Calculated properties

compound & space group & system & functional & result \\
\hline
CdIrSi$_3$ & I4mm, #107 & - & AM05 & density of states N(E) averaged over approximately E$_F$ ± 0.2 eV 0.382 states/eV per atom \\
HfN & Fm-3m, #225 & fixed HfC cell & BLYP & density of states N(E) averaged over approximately E$_F$ ± 0.2 eV 0.352 states/eV per atom; average electron speed at the Fermi level 9.818 10⁵ m/s \\